First-principles data

DFT-r2SCAN run on Ba2ZnGa3Ge4 (space group P-4m2) finished: shear modulus μ = 31.4 GPa, Young's modulus of elasticity = 79.7 GPa, Poisson's ratio = 0.27, ρ = 6.17 g cm⁻³, bulk modulus B = 57.2 GPa, universal elastic anisotropy (A_U) = 0.88